MgZnSe2 (space group P-4m2), interstitial Mg / r²SCAN+rVV10 with HSE06 band edges (remark: further charges may be stable) / FWHM at 300 K of the luminescence from hole capture by a centre of charge 0: 0.39 eV
Ti8C3N (space group P6_3mc, hexagonal) / r2SCAN / N(EF): 0.58 per eV per atom